Simulation summary

Q: What does r²SCAN + spin-orbit coupling give for Pd5SnSi (space group P4/mmm) (remark: The undoped crystal's own electrons and holes change the coefficient by 10 μV/K or more up to 10²⁰ per cm³ at 300 K, up to 10²¹ at 600 K and up to 10²¹ at 900 K, and the second set's often at heavier doping and lower temperature too. Those values hang on the overlap, and on giving electrons and holes the same relaxation time)?
A: The ratio of electrical conductivity to relaxation time at 300 K without doping is 250 ×10¹⁸ per Ω m s, the ratio of electrical conductivity to relaxation time at 600 K without doping is 250 ×10¹⁸ per Ω m s and the ratio of electrical conductivity to relaxation time at 900 K without doping is 260 ×10¹⁸ per Ω m s.

Task: estimate the HSE06 + spin-orbit coupling result for gallium sesquitelluride (Ga2Te3) (space group Cc).
Answer: ratio of electrical conductivity to relaxation time at 600 K without doping 6.6e-05 ×10¹⁸ per Ω m s and ratio of electrical conductivity to relaxation time at 900 K without doping 0.0057 ×10¹⁸ per Ω m s

Task: estimate the r²SCAN + spin-orbit coupling result for Zn2GaO2N (space group Cmc21).
Answer: undoped electrical conductivity over relaxation time along the a axis at 900 K 0.00056 ×10¹⁸ per Ω m s, intrinsic σ/τ along b at 900 K 0.00057 ×10¹⁸ per Ω m s and σ_c/τ (undoped, 900 K) 0.00058 ×10¹⁸ per Ω m s

Task: estimate the HSE06 + spin-orbit coupling result for Ba4AgSb3O12 (space group Im-3m).
Answer: ratio of electrical conductivity to relaxation time at 900 K without doping 0.0039 ×10¹⁸ per Ω m s

Task: estimate the r²SCAN + spin-orbit coupling result for AgCd2GaTe4 (space group I-42m) (remark: The undoped crystal's own electrons and holes change the coefficient by 10 μV/K or more up to 10¹⁸ per cm³ at 900 K, and the second set's often at heavier doping and lower temperature too. Those values hang on the gap, and on giving electrons and holes the same relaxation time. r2SCAN usually makes a gap too narrow. HSE06 gives these bands a gap of 1.18 eV).
Answer: ratio of electrical conductivity to relaxation time at 600 K without doping 0.0013 ×10¹⁸ per Ω m s and ratio of electrical conductivity to relaxation time at 900 K without doping 0.032 ×10¹⁸ per Ω m s

Q: What does r²SCAN + spin-orbit coupling give for Cu2O (space group Imma) (remark: The undoped crystal's own electrons and holes change the coefficient by 10 μV/K or more up to 10²⁰ per cm³ at 300 K, up to 10²¹ at 600 K and up to 10²¹ at 900 K, and the second set's often at heavier doping and lower temperature too. Those values, of which some even have their sign reversed, hang on the overlap, and on giving electrons and holes the same relaxation time. r2SCAN can close a real gap. HSE06 gives these bands a gap of 0.80 eV)?
A: The undoped electrical conductivity over relaxation time along the a axis at 300 K is 3.4 ×10¹⁸ per Ω m s, the undoped electrical conductivity over relaxation time along the a axis at 600 K is 7.7 ×10¹⁸ per Ω m s, the undoped electrical conductivity over relaxation time along the a axis at 900 K is 13 ×10¹⁸ per Ω m s, the intrinsic σ/τ along b at 300 K is 2.6 ×10¹⁸ per Ω m s, the intrinsic σ/τ along b at 600 K is 6.0 ×10¹⁸ per Ω m s and the intrinsic σ/τ along b at 900 K is 10 ×10¹⁸ per Ω m s.

Q: What does r²SCAN + spin-orbit coupling give for Hg3SeS2 (space group Cc) (remark: The undoped crystal's own electrons and holes change the coefficient by 10 μV/K or more up to 10¹⁹ per cm³ at 300 K, up to 10²⁰ at 600 K and up to 10²⁰ at 900 K, and the second set's often at heavier doping and lower temperature too. Those values, of which some even have their sign reversed, hang on the overlap, and on giving electrons and holes the same relaxation time. r2SCAN can close a real gap)?
A: The undoped conductivity-to-relaxation-time ratio in the third most conductive principal direction at 300 K is 0.85 ×10¹⁸ per Ω m s, the undoped conductivity-to-relaxation-time ratio in the third most conductive principal direction at 600 K is 2.2 ×10¹⁸ per Ω m s and the undoped conductivity-to-relaxation-time ratio in the third most conductive principal direction at 900 K is 3.9 ×10¹⁸ per Ω m s.

Q: What does r²SCAN + spin-orbit coupling give for BeGeAsP (space group I212121) (remark: The undoped crystal's own electrons and holes change the coefficient by 10 μV/K or more up to 10¹⁸ per cm³ at 900 K, and the second set's often at heavier doping and lower temperature too. Those values hang on the gap, and on giving electrons and holes the same relaxation time. r2SCAN usually makes a gap too narrow. HSE06 gives these bands a gap of 1.32 eV)?
A: The ratio of electrical conductivity to relaxation time at 600 K without doping is 0.00063 ×10¹⁸ per Ω m s and the ratio of electrical conductivity to relaxation time at 900 K without doping is 0.026 ×10¹⁸ per Ω m s.

Task: estimate the HSE06 + spin-orbit coupling result for ScNbS4 (space group C2/m).
Answer: undoped conductivity-to-relaxation-time ratio in the third most conductive principal direction at 300 K 0.0013 ×10¹⁸ per Ω m s, undoped conductivity-to-relaxation-time ratio in the third most conductive principal direction at 600 K 0.098 ×10¹⁸ per Ω m s and undoped conductivity-to-relaxation-time ratio in the third most conductive principal direction at 900 K 0.60 ×10¹⁸ per Ω m s

Q: What does r²SCAN + spin-orbit coupling give for ordered Bi2Te2.5S0.5 (space group Cm) (remark: The undoped crystal's own electrons and holes change the coefficient by 10 μV/K or more up to 10¹⁹ per cm³ at 300 K, up to 10²⁰ at 600 K and up to 10²⁰ at 900 K, and the second set's often at heavier doping and lower temperature too. Those values, of which some even have their sign reversed, hang on the gap, and on giving electrons and holes the same relaxation time. r2SCAN usually makes a gap too narrow. HSE06 gives these bands a gap of 0.04 eV)?
A: The σ/τ (undoped, best-conducting axis, 300 K) is 1.1 ×10¹⁸ per Ω m s, the σ/τ (undoped, best-conducting axis, 600 K) is 4.7 ×10¹⁸ per Ω m s, the σ/τ (undoped, best-conducting axis, 900 K) is 9.1 ×10¹⁸ per Ω m s, the electrical conductivity divided by relaxation time (undoped, second-best conducting axis, 300 K) is 0.93 ×10¹⁸ per Ω m s, the electrical conductivity divided by relaxation time (undoped, second-best conducting axis, 600 K) is 4.0 ×10¹⁸ per Ω m s and the electrical conductivity divided by relaxation time (undoped, second-best conducting axis, 900 K) is 7.9 ×10¹⁸ per Ω m s.

Q: What does HSE06 + spin-orbit coupling give for Ca4AsNSe (space group I4mm)?
A: The ratio of electrical conductivity to relaxation time at 900 K without doping is 8e-05 ×10¹⁸ per Ω m s.

Q: What does HSE give for TbCuPb (space group P63mc)?
A: The ratio of electrical conductivity to relaxation time at 300 K without doping is 96 ×10¹⁸ per Ω m s, the ratio of electrical conductivity to relaxation time at 600 K without doping is 96 ×10¹⁸ per Ω m s and the ratio of electrical conductivity to relaxation time at 900 K without doping is 97 ×10¹⁸ per Ω m s.

Task: estimate the HSE06 + spin-orbit coupling result for La2PtO4 (space group Cmce).
Answer: undoped electrical conductivity over relaxation time along the a axis at 900 K 1.9e-06 ×10¹⁸ per Ω m s, intrinsic σ/τ along b at 900 K 0.00040 ×10¹⁸ per Ω m s and σ_c/τ (undoped, 900 K) 0.00040 ×10¹⁸ per Ω m s

Task: estimate the HSE06 + spin-orbit coupling result for ordered InSe0.5S0.5 (space group P3m1).
Answer: undoped electrical conductivity over relaxation time along the a axis at 600 K 0.00015 ×10¹⁸ per Ω m s, undoped electrical conductivity over relaxation time along the a axis at 900 K 0.0085 ×10¹⁸ per Ω m s, σ_c/τ (undoped, 600 K) 0.00013 ×10¹⁸ per Ω m s and σ_c/τ (undoped, 900 K) 0.0071 ×10¹⁸ per Ω m s

Q: What does HSE06 + spin-orbit coupling give for tetragonal tungsten silicide (space group I4/mmm)?
A: The undoped electrical conductivity over relaxation time along the a axis at 300 K is 140 ×10¹⁸ per Ω m s, the undoped electrical conductivity over relaxation time along the a axis at 600 K is 140 ×10¹⁸ per Ω m s, the undoped electrical conductivity over relaxation time along the a axis at 900 K is 140 ×10¹⁸ per Ω m s, the σ_c/τ (undoped, 300 K) is 160 ×10¹⁸ per Ω m s, the σ_c/τ (undoped, 600 K) is 160 ×10¹⁸ per Ω m s and the σ_c/τ (undoped, 900 K) is 160 ×10¹⁸ per Ω m s.

Q: What does r²SCAN + spin-orbit coupling give for CdIn2SiAs4 (space group I-42m) (remark: The undoped crystal's own electrons and holes change the coefficient by 10 μV/K or more up to 10¹⁹ per cm³ at 900 K, and the second set's often at heavier doping and lower temperature too. Those values hang on the gap, and on giving electrons and holes the same relaxation time. r2SCAN usually makes a gap too narrow. HSE06 gives these bands a gap of 0.94 eV)?
A: The undoped electrical conductivity over relaxation time along the a axis at 600 K is 0.0099 ×10¹⁸ per Ω m s, the undoped electrical conductivity over relaxation time along the a axis at 900 K is 0.13 ×10¹⁸ per Ω m s, the σ_c/τ (undoped, 600 K) is 0.0097 ×10¹⁸ per Ω m s and the σ_c/τ (undoped, 900 K) is 0.13 ×10¹⁸ per Ω m s.